r2SCAN gives YPt2ZnGa2 (P-3m1, no. 164) a mean Bader basin volume (Y) of 15.0 Å³, a mean Bader basin volume (Pt) of 24.7 Å³, a mean Bader basin volume (Zn) of 12.4 Å³ and a mean Bader basin volume (Ga) of 14.4 Å³.
r2SCAN+rVV10 gives C16H24Mn2N2O10 (P-1, no. 2) a mean Bader basin volume (N) of 10.9 Å³, a mean Bader basin volume (H) of 6.1 Å³, a mean Bader basin volume (Mn) of 10.6 Å³, a mean Bader basin volume (C) of 7.2 Å³ and a mean Bader basin volume (O) of 16.0 Å³.